Simulation summary

- BiAtCl2 (space group C2/m): r²SCAN+rVV10 single-layer electron affinity 3.92 eV, geometric thickness of one layer (without vdW radii) 3.78 Å, basal spacing of the crystal 6.39 Å, d_min (interlayer, atom to atom) 3.73 Å